Task: estimate the r2SCAN+rVV10 result for a Co(10-11) [P6₃/mmc]/SnO₂(100) [P4₂/mnm] junction (remark: this method failed a lab check: work of separation).
Answer: work of separation (WoS) 2.20 J/m2

Q: What does r2SCAN+rVV10 give for an In(101) [I4/mmm]/Nb₅Ge₃(101) [I4/mcm] junction?
A: The work of separation (WoS) is 2.37 J/m2, the shortest nearest-neighbour distance across the interface is 2.82 Å and the contact potential difference V_CPD is 0.213 eV.

Q: What does r2SCAN+rVV10 give for a CaMg₂Sb₂(0001) [P-3m1]/SiGe(110) [F-43m] junction?
A: The work of separation (WoS) is 0.991 J/m2, the shortest nearest-neighbour distance across the interface is 2.57 Å and the interface dipole potential is -1.88 eV.

Q: What does r2SCAN+rVV10 give for I41md NbP(103) on Fm-3m Cu(111)?
A: The work of separation (WoS) is 2.87 J/m2, the shortest nearest-neighbour distance across the interface is 2.21 Å and the contact potential difference V_CPD is 0.0351 eV.

Q: What does r2SCAN+rVV10 give for Mo(110) on V2C(110) (ζ-Fe2N structure)?
A: The interfacial cleavage energy is 4.65 J/m2, the W_ad (capped at 2γ_metal) is 4.65 J/m2, the contact angle θ is 67.6 degrees and the metal–substrate distance is 1.82 Å.

Q: What does r2SCAN+rVV10 give for a MgBr₂(0001) [P-3m1]/La₂GeI₂(0001) [R-3m] junction?
A: The work of separation (WoS) is 0.158 J/m2, the shortest nearest-neighbour distance across the interface is 3.78 Å and the interface dipole potential is -0.0215 eV.

Q: What does r2SCAN+rVV10 give for Pbcn BiVO4(010) on F-43m ZnS(110)?
A: The work of separation (WoS) is 0.447 J/m2, the shortest nearest-neighbour distance across the interface is 2.03 Å and the interface dipole potential is -0.287 eV.

Task: estimate the r2SCAN+rVV10 result for a La(0001) [P6₃/mmc]/Lu₂SiO₅(10-1) [C2/c] junction (remark: this method failed a lab check: work of separation).
Answer: work of separation (WoS) 1.22 J/m2